DFT results

Task: estimate the PET-MAD-S 1.6 (machine-learned potential) result for MgCd5S6 (magnesium cadmium sulfide) (space group P3m1).
Answer: volume of the conventional unit cell (12 atoms) 298.9 Å³

Task: estimate the r2SCAN meta-GGA result for Ta3CN (space group P3m1).
Answer: unit-cell volume (Z = 1) 62.85 Å³